Calculated properties

1. FeZn13 (space group C2/m), (001) surface, ending in Zn over Zn: DFT (r2SCAN) workfunction 4.09 eV
2. tetragonal CuInGeSe4 (space group I-4), antisite indium on the germanium sublattice: r²SCAN+rVV10 with HSE06 band edges acceptor ionization energy (0/-1) 0.07 eV, (0/-1) thermodynamic transition level below the conduction band edge 1.67 eV
3. tetragonal ordered Ni5Al0.5Ga0.5As (space group I4/mmm): DFT (PBEsol) computed Eg 0.00 eV
4. FeB2 (space group Pnma): DFT (r2SCAN) elastic shear modulus 255 GPa, Young's modulus 608 GPa
5. CuV2S4 (space group Fd-3m), (111) surface, ending in half a plane of V over Cu: DFT (r2SCAN) γ_surf 0.81 J/m2
6. trigonal K3ClBr2 (space group P-3m1), at 2 GPa: DFT (PBEsol) (remark: without LO-TO splitting) highest-frequency Γ mode without LO–TO splitting 187 cm^-1
7. monoclinic Cu2ZnGeTe3S (space group Cm): r²SCAN+rVV10 real part ε1 of the complex permittivity for 633 nm light 8.8, optical dielectric constant (imaginary part, 633 nm) 4.9
8. cubic Hf3MoZn2 (space group Fd-3m): DFT (r2SCAN) atomic volume 18.3 Å^3/atom
9. AuTe2Cl (space group Cmcm), electrons: HSE06+SOC maximum power factor per unit relaxation time (PF/τ) at 300 K 19 ×10¹⁰ W/(m K² s), maximum power factor per unit relaxation time (PF/τ) at 600 K 49 ×10¹⁰ W/(m K² s), maximum power factor per unit relaxation time (PF/τ) at 900 K 72 ×10¹⁰ W/(m K² s)
10. cubic K2SnBr6 (space group Fm-3m): DFT (r2SCAN) electron band mass 0.34 m0
11. hexagonal Cs2SnGe3O9 (space group P63/m): DFT (r2SCAN) ΔEf -1.94 eV atom⁻¹
12. cubic ScCo4Zn (space group F-43m), [111] axis strained by +4.5%, remaining dimensions unchanged: DFT (PBEsol) lowest zone-center optical phonon frequency (negative if imaginary) 113.2 cm^-1